Q: What does PBEsol give for rhombohedral BiNbLi2O6 in #148?
A: The unit-cell volume (hexagonal axes, 30 atoms) is 336.6 Å³.

Task: estimate the LDA result for Ca3AsBr3 in Pm-3m.
Answer: unit-cell volume (7 atoms) 195.1 Å³

Q: What does r2SCAN+rVV10 give for tetragonal InRu3V2 in #123?
A: The unit-cell volume (Z = 1) is 86.38 Å³ and the volume per atom is 14.40 Å³.

Q: What does PBE+U give for MgMn8O13 in R-3?
A: The unit-cell volume (hexagonal axes, Z = 3) is 746.5 Å³.